Simulation summary

Task: estimate the PET-OMat-S (machine-learned potential) result for Co$_{6}$Fe$_{6}$NiPt [P4mm, #99].
Answer: cell volume V 164.3 Å³ and number of atoms in the cell 14

Q: What does DFT (PBEsol) give for Sr3ZrAl2O9 [P-3m1]?
A: The volume of the conventional unit cell (15 atoms) is 178.0 Å³.

Task: estimate the LAK result for cubic perovskite cesium strontium fluoride.
Answer: cell volume (5 atoms) 108.6 Å³

Task: estimate the r2SCAN meta-GGA result for K4Au3F13 [C2/m].
Answer: volume of the conventional unit cell 748.0 Å³ and number of atoms in the cell 40

Task: estimate the PET-OMat-S (machine-learned potential) result for Ag$_{2}$CuSn$_{4}$ [C2/m, #12].
Answer: cell volume V 318.2 Å³ and number of formula units Z 2

Task: estimate the SevenNet-0 (machine-learned potential) result for GeO$_{4}$Sn [Pnc2, #30].
Answer: volume of the conventional unit cell 131.5 Å³ and number of atoms in the cell 12

Task: estimate the HSE06 hybrid DFT result for BiCs$_{4}$Li$_{2}$P [Amm2, #38].
Answer: cell volume V 650.3 Å³, number of atoms in the cell 16 and volume per atom 40.65 Å³

Q: What does r2SCAN meta-GGA give for AlNOZn [Pmc2$_{1}$, #26]?
A: The cell volume (8 atoms) is 88.72 Å³.

Q: What does PET-OMat-S (machine-learned potential) give for TaNbCr2C2 [P3m1]?
A: The unit cell volume is 71.96 Å³, the number of atoms in the cell is 6 and the volume per atom is 11.99 Å³.

Q: What does HSE06+D3 give for As$_{2}$Au$_{2}$SSe [Pc, #7]?
A: The cell volume V is 272.0 Å³, the number of formula units Z is 2 and the volume per atom is 22.66 Å³.

Task: estimate the DFT (PBEsol) result for LuRhAu2 [P4/mmm].
Answer: unit cell volume (Z = 1) 68.25 Å³

Q: What does MACE-MPA-0 (machine-learned potential) give for Fe$_{2}$H$_{2}$TiZr [Amm2, #38]?
A: The volume of the unit cell is 124.7 Å³ and the number of atoms in the cell is 12.